At the MACE-MPA-0 (machine-learned potential) level, NbAlCa2O6 (Fm-3m) shows a cell volume (40 atoms) of 466.6 Å³ and a volume per atom of 11.66 Å³.
At the rev-vdW-DF2 level, Na2Ti2Sb2O (I4/mmm) shows a volume of the unit cell of 282.8 Å³ and a number of atoms in the cell of 14.
At the DFT (r2SCAN) level, SrRhCuIn (R3m) shows a conventional cell volume (hexagonal axes, Z = 3) of 281.8 Å³ and a volume per atom of 23.48 Å³.
At the r2SCAN+rVV10 level, Al6Li5H2F2 (P-3m1) shows a cell volume of 176.2 Å³ and a number of formula units Z of 1.
According to mBEEF, Cd5Pt (Cmmm) has a cell volume of 231.5 Å³ and a number of atoms in the cell of 12.
At the SevenNet-l3i5 (machine-learned potential) level, Cs2K2CdAsP (R3m) shows a unit cell volume (hexagonal axes, 21 atoms) of 915.7 Å³.
At the DFT (PBE) level, TiNi austenite shows a volume of the unit cell of 27.26 Å³ and a number of formula units Z of 1.
At the DFT (PBEsol) level, AlRu2B2 (Cmmm) shows a cell volume of 104.3 Å³, a number of formula units Z of 2 and a volume per atom of 10.43 Å³.
At the SevenNet-0 (machine-learned potential) level, Ge5HfN8 (F-43m) shows a conventional cell volume of 609.4 Å³ and a number of formula units Z of 4.
According to OFR2, AgBaF6 (C2/m) has a unit cell volume of 231.4 Å³ and a number of atoms in the cell of 16.
At the DFT (PBEsol) level, Al3MgLi2 (I4_1/amd) shows a volume of the unit cell of 407.3 Å³, a number of atoms in the cell of 24 and a volume per atom of 16.97 Å³.
According to PET-MAD-S 1.6 (machine-learned potential), V3Cu (Cmmm) has a cell volume V (Z = 2) of 102.4 Å³.
According to DFT (PBEsol), ZrPbN2 (I-42d) has a unit cell volume of 292.1 Å³, a number of formula units Z of 4 and a volume per atom of 18.25 Å³.
At the DFT (r2SCAN) level, FeGe2 (I4/mcm) shows a volume of the unit cell (Z = 4) of 171.8 Å³.
At the r2SCANh level, AuTeI (P2_1/c) shows a unit cell volume (Z = 4) of 420.8 Å³.
According to DFT (r2SCAN), B2 ScPt (Pm-3m) has a volume of the unit cell (Z = 1) of 35.44 Å³.
According to PET-OMAD-S (machine-learned potential), In2CaP2 (R-3m) has a unit cell volume (hexagonal axes, Z = 3) of 363.3 Å³.
At the DFT (r2SCAN) level, UNa2F8 (I4/mmm) shows a unit cell volume (22 atoms) of 316.4 Å³.
At the DFT (r2SCAN) level, In5Au3Ag3Sn (P3m1) shows a unit cell volume (Z = 1) of 272.6 Å³.
At the PET-OMat-S (machine-learned potential) level, NiRu3Mo2 (P-6m2) shows a unit-cell volume of 84.26 Å³ and a number of formula units Z of 1.
According to DFT (r2SCAN), Ga2YLaO6 (I-42m) has a volume of the conventional unit cell (20 atoms) of 226.5 Å³.
At the DFT (PBE) level, Nb2TaCN2 (Immm) shows a volume of the conventional unit cell (12 atoms) of 131.6 Å³.
According to DFT (r2SCAN), D03 YMg3 has a unit cell volume of 389.3 Å³ and a number of formula units Z of 4.
At the DFT (PBEsol) level, Ni2PdPtGe4 (Pm) shows a unit cell volume of 117.3 Å³, a number of atoms in the cell of 8 and a volume per atom of 14.67 Å³.
At the PBE+U level, ordered Cd0.5Mg0.5F2 (Cmmm) shows a unit-cell volume (12 atoms) of 163.3 Å³ and a volume per atom of 13.61 Å³.
At the r2SCAN+rVV10 level, HfSnPt3Se10 (P3m1) shows a cell volume V (Z = 1) of 344.2 Å³.
At the PBE0 level, V2Bi24O41 (P222) shows a volume of the unit cell of 1097 Å³ and a number of atoms in the cell of 67.
According to r2SCAN+rVV10, CrMoO6 (Pm) has a unit-cell volume of 113.4 Å³ and a number of atoms in the cell of 8.
At the DFT (r2SCAN) level, Ta2IrAl5 (C2/m) shows a cell volume of 251.9 Å³, a number of formula units Z of 2 and a volume per atom of 15.75 Å³.
According to r2SCAN+D4, PSeCl (P3m1) has a unit cell volume of 66.34 Å³ and a number of atoms in the cell of 3.
At the r2SCAN+rVV10 level, Pu3CeRb3S8 (R-3m) shows a cell volume (hexagonal axes, 45 atoms) of 1347 Å³.
According to DFT (r2SCAN), Zn3WN4 (I-42m) has a conventional cell volume of 195.1 Å³, a number of formula units Z of 2 and a volume per atom of 12.20 Å³.